Q: What does r2SCAN+rVV10 give for Au2CuAg2 (I4mm)?
A: The volume of the conventional unit cell is 159.5 Å³ and the number of atoms in the cell is 10.

Q: What does DFT-PBEsol give for NiPtRu2 (Pmmm)?
A: The cell volume V is 52.38 Å³ and the number of atoms in the cell is 4.

Task: estimate the DFT-r2SCAN result for NbNa3O4 (R3m).
Answer: cell volume (hexagonal axes) 325.9 Å³, number of atoms in the cell 24 and volume per atom 13.58 Å³

Task: estimate the DFT-r2SCAN result for Ga5P2As3 (C2).
Answer: unit cell volume (20 atoms) 433.9 Å³

Task: estimate the EAM (force field) result for CuNiCo4 (Cm).
Answer: volume of the conventional unit cell (Z = 2) 134.6 Å³

Task: estimate the HSE06+D3 result for HfTeHI (Cm).
Answer: conventional cell volume 179.2 Å³, number of formula units Z 2 and volume per atom 22.40 Å³

Task: estimate the SevenNet-0 (machine-learned potential) result for GaHf4P (I422).
Answer: unit-cell volume 226.2 Å³, number of atoms in the cell 12 and volume per atom 18.85 Å³

Task: estimate the DFT-r2SCAN result for In4RhCa (Cmcm).
Answer: unit cell volume (Z = 4) 557.5 Å³

Q: What does DFT-r2SCAN give for Ga2Cu2CaBa (P-3m1)?
A: The volume of the conventional unit cell (6 atoms) is 139.0 Å³.

Q: What does GFN1-xTB (tight binding) give for Ga4AlNP4 (P1)?
A: The unit-cell volume is 201.1 Å³ and the number of formula units Z is 1.

Task: estimate the DFT-PBEsol result for Hf2PbSrS5O (Imm2).
Answer: volume of the unit cell (20 atoms) 428.4 Å³

Q: What does DFT-r2SCAN give for TiCoGe (P63mc)?
A: The unit cell volume (Z = 2) is 82.96 Å³.

Q: What does CHGNet 0.3.0+D3(BJ) (machine-learned potential) give for rhombohedral AlBiO3?
A: The volume of the unit cell (hexagonal axes, Z = 6) is 330.1 Å³.

Task: estimate the DFT-PBEsol result for WTi (I4_1/amd).
Answer: volume of the unit cell 125.4 Å³, number of formula units Z 4 and volume per atom 15.68 Å³

Task: estimate the BEEF-vdW result for HgRh2Pd2La (Imm2).
Answer: unit cell volume (Z = 2) 229.7 Å³ and volume per atom 19.14 Å³

Q: What does DFT-PBE give for MoW3GeSi7 (Amm2)?
A: The unit cell volume is 333.0 Å³, the number of formula units Z is 2 and the volume per atom is 13.88 Å³.

Task: estimate the MACE-MPA-0 (machine-learned potential) result for bcc V.
Answer: cell volume V 26.45 Å³ and number of atoms in the cell 2

Task: estimate the DFT-r2SCAN result for Zr2In (C2/m).
Answer: unit-cell volume 272.6 Å³ and number of formula units Z 4

Task: estimate the vdW-DF-cx result for LiNiRhSc (F-43m).
Answer: volume of the unit cell (Z = 4) 222.0 Å³

Task: estimate the DFT (LDA) result for Al3Rh (Pm-3m).
Answer: unit-cell volume 55.66 Å³ and number of atoms in the cell 4

Task: estimate the DFT-r2SCAN result for Be12CuBa (Fm-3c).
Answer: unit cell volume 1247 Å³ and number of atoms in the cell 112

Q: What does vdW-DF3-opt2 give for Ca2N2F (C2/c)?
A: The volume of the conventional unit cell (Z = 4) is 293.7 Å³ and the volume per atom is 14.68 Å³.

Task: estimate the DFT-r2SCAN result for Ag3Po2 (Immm).
Answer: volume of the conventional unit cell 254.0 Å³ and number of atoms in the cell 10

Task: estimate the DFT-PBEsol result for Al2CuAgO4 (P-6m2).
Answer: unit cell volume 83.63 Å³, number of formula units Z 1 and volume per atom 10.45 Å³

Task: estimate the DFT (LDA) result for 2H-InCuO2 (P6_3/mmc).
Answer: volume of the conventional unit cell 105.6 Å³, number of formula units Z 2 and volume per atom 13.20 Å³

Q: What does DFT-PBE give for AlInTa4C2 (P-6m2)?
A: The cell volume is 120.9 Å³ and the number of formula units Z is 1.

Task: estimate the DFT-r2SCAN result for W4ScB (P4/nmm).
Answer: cell volume (12 atoms) 186.1 Å³

Task: estimate the DFT-PBEsol result for CdSr2TeO6 (C2/m).
Answer: unit-cell volume (20 atoms) 273.6 Å³ and volume per atom 13.68 Å³

Q: What does PET-OMat-S+D3(BJ) (machine-learned potential) give for SbAlI6 (C2/m)?
A: The unit-cell volume (Z = 4) is 1325 Å³.

Task: estimate the MACE-MPA-0 (machine-learned potential) result for MnTiCa2O6 (P4/mmm) (remark: not the ground state).
Answer: unit cell volume (10 atoms) 113.9 Å³

Task: estimate the DFT-r2SCAN result for Ir2KAs2 (I4/mmm).
Answer: cell volume 216.7 Å³ and number of formula units Z 2

Task: estimate the optB86b-vdW result for Sn2Se3 (P-3m1).
Answer: conventional cell volume 131.2 Å³, number of atoms in the cell 5 and volume per atom 26.25 Å³